First-principles data

[PET-OMat-S (machine-learned potential)] Mn₃Co₃Pt₂Ni₂ (P4mm, #99): conventional cell volume = 127.5 Å³, number of formula units Z = 1, volume per atom = 12.75 Å³
[r2SCAN+rVV10] SmYbSe₃ (Cmcm, #63): conventional cell volume = 513.4 Å³, number of formula units Z = 4